Computed values

Within r2SCAN+U, a neutral Mn vacancy in CaLaMnNbO6 in Pc (Mn-rich) is found to have an E_form of 3.37 eV. A neutral O vacancy in BaIrO3 in C2/c (O-rich) was studied in r2SCAN meta-GGA, where its E_form equals 2.76 eV. The V_Y[0] defect (3-fold site) in tetragonal Y8Ge5S in I-4 (28-atom simulation cell, with respect to the elemental phases) was studied in DFT (PBEsol), where its E_form equals 2.16 eV. Within PET-OMat-S (machine-learned potential), the V_Cu[0] defect (site 3 of 5) in monoclinic PtCu5 in Cm (in the copper-rich limit, using a cell of 36 atoms) is found to have an E_form of 1.10 eV.